When Ra2CeNbO6 (space group C2/m) is calculated with r2SCAN+U, the Ra-site Vzz is -3.12 ×10²¹ V/m², the EFG asymmetry parameter η at the Ra site is 0.72, the Nb-site Vzz is 0.19 ×10²¹ V/m², the EFG asymmetry parameter η at the Nb site is 0.53, the modulus of the niobium nuclear quadrupole coupling e²Qq/h is 1.47 MHz and the max. NQR freq. (Nb) is 0.239 MHz.

We ran r2SCAN meta-GGA on cubic AlC8Si7 (space group #216) and found that its V/N is 11 Å^3/atom.

We ran r2SCAN meta-GGA on cubic Laves phase NpOs2(100) surface (outermost layer half a plane of Np, subsurface 2 Os) and found that its surface energy γ is 2.3 J/m^2.

When tetragonal CdFeI4 (space group #82) is calculated with HSE06 hybrid DFT, the largest magnitude of the magnetisation integrated over one Fe-centred atomic sphere is 3.60 μ_B.

When tetragonal GeNdSc (space group #139) is calculated with r2SCAN meta-GGA, the Nd RMS displacement per axis at 0 K is 0.036 Å, the Sc RMS displacement per axis at 0 K is 0.050 Å and the Ge RMS displacement per axis at 0 K is 0.042 Å.

We ran r2SCAN meta-GGA on orthorhombic Ag3GaSr2 (space group #69) and found that its CIELAB lightness L* is 85, its color coordinate a* is -1, its b* value is -1 and its CIELAB chroma is 1.

When trigonal S7Sn4Te (space group #156) (on the lattice of W4S7Te) is calculated with rVV10, the elastic stiffness constant C11 is 180.9 GPa, the elastic stiffness constant C12 is 80.28 GPa, the elastic stiffness constant C13 is 79.72 GPa, the elastic stiffness constant C33 is -13.97 GPa and the elastic stiffness constant C44 is -3.49 GPa.

We ran r2SCAN meta-GGA on monoclinic As4HfNi2Pd2TiZr (space group #6) and found that its ρλ product along the least favorable axis is 263 ×10⁻¹⁶ Ω m².

When rhombohedral NaPrSe2 (space group #166) is calculated with r2SCAN+rVV10, the bulk modulus divided by modulus of rigidity is 1.55, the longitudinal speed of sound is 3.90 km/s, the shear sound velocity is 2.30 km/s, the vm is 2.55 km/s, the Debye characteristic temperature is 252 K and the minimum lattice thermal conductivity is 0.52 W/m·K.

We ran r2SCAN+U+rVV10 on trigonal Cl6KVY (space group #163) and found that its hole effective mass mh* in the (001) plane is 44 m0 and its c-axis hole effective mass is 48 m0.

When P63/mmc GaS(0001) on P63/mmc MoS2(0001) is calculated with r2SCAN+rVV10, the W_sep is 0.253 J/m^2, the minimum atom–atom distance between film and substrate is 3.46 Å and the interface dipole is -0.0714 eV.

When monoclinic Ag2Ga2SeTe3(11-1) surface (space group #5) (outermost layer GaTe, subsurface AgTe, from the bulk band edges) is calculated with HSE06 hybrid DFT, the surface ionization energy is 5.5 eV.

We ran PET-OMAD-S (machine-learned potential) on tetragonal As2CdSi (space group #115) and found that its Hill shear modulus is 26.99 GPa, its E_Hill is 71.09 GPa, its elastic stiffness constant C11 is 97.86 GPa, its elastic stiffness constant C12 is 39.72 GPa, its elastic stiffness constant C13 is 52.34 GPa and its elastic stiffness constant C33 is 99.17 GPa.

We ran r2SCAN+rVV10 on monoclinic GeS3Sn(100) surface (space group #14) (outermost layer S, subsurface Ge, from the bulk band edges) and found that its surface electron affinity χ is 4.0 eV.

We ran r2SCAN meta-GGA on orthorhombic HfSc5Zr2 (space group #55) and found that its calculated band-gap energy (incl. SOC) is 0.00 eV.

We ran DD-r2SCANH with spin-orbit coupling on tetragonal AlCu2InTe4 (space group #82) and found that its calculated VBM–CBM gap is 1.3 eV.

We ran r2SCAN+rVV10 with HSE06 band edges on H_{i} in orthorhombic BaPdS2 (space group #63) (in the growth that favours it most) (remark: further charges may be stable) and found that its formation energy with the Fermi level at midgap is 1.04 eV.

When tetragonal Au2NiZn (space group #119) is calculated with HSE06 hybrid DFT, the mean density of states in a window of roughly ±0.2 eV centred on EF is 0.245 states/eV per atom and the mean Fermi velocity ⟨vF⟩ is 10.70 10⁵ m/s.

When V_{Hf} in triclinic HfNa2O7Si2 (space group #2) is calculated with r2SCAN with HSE06 band edges, the number of unpaired electrons in the 0 charge state is 2, the number of unpaired electrons in the -1 charge state is 1, the number of unpaired electrons in the -3 charge state is 1 and the number of unpaired electrons in the -4 charge state is 0.00.

We ran PET-MAD-S 1.6 (machine-learned potential) on tetragonal Ir2LaZr2 (space group #139) and found that its lowest optical-branch frequency at the BZ center (negative for an imaginary mode) is 58.55 cm⁻¹.

We ran r2SCAN meta-GGA on cubic W(110) surface (space group #229) (remark: on (110), with the saddle 0.15 eV below the gas) and found that its kinetic barrier to dissociative adsorption of H2O gas with the r2SCAN meta-GGA is 0.00 eV.

When tetragonal BCa3N3 (space group #123) is calculated with r2SCAN+rVV10, the electron density-of-states effective mass is 0.41 m0, the DOS effective mass md* for holes is 2.81 m0, the smallest splitting between the lowest and next conduction bands near the conduction band minimum is 0.82 eV, the electron effective mass in the lightest direction is 0.30 m0, the maximum directional electron effective mass is 0.51 m0 and the splitting between the spin-up and spin-down conduction band minima is 0.00 eV.

When monoclinic Ca2InIrO6 (space group #14) is calculated with r2SCAN meta-GGA, the formation energy per atom is -2.1 eV/atom.

When monoclinic CuO6Ra2Te (space group #12) is calculated with r2SCAN+U, the hull distance is 0.0 meV per atom, the D_calc is 8.24 g/cm3 and the E_form (SOC) is -2.020 eV/atom.